DFT results

We ran r²SCAN on MgZn2-type Ni₃Mo₂Si and found that its mean Bader effective charge QB of Mo is 0.60 e, its mean Bader effective charge QB of Ni is -0.44 e and its mean Bader effective charge QB of Si is 0.12 e.

We ran r²SCAN+rVV10 on AlSiAsSe (P3m1) and found that its in-plane electron effective mass m*ab is 0.58 m0 and its me* along c is 0.36 m0.

We ran r²SCAN on Hf₆CN₅ (C2/m) and found that its bulk modulus B0 is 273 GPa.

We ran r²SCAN on CrPdBa₂O₆ (P3̄m1) (remark: elastically unstable) and found that its density is 6.20 g/cm³.